compound & symmetry & theory & V/N [Å³/atom] \\
\hline
ZrNi$_{6}$Al & P4/mmm & r2SCAN & 11.9 \\
TaNb$_{7}$Mn$_{16}$Sn$_{8}$ & I4mm & r2SCAN & 16.8 \\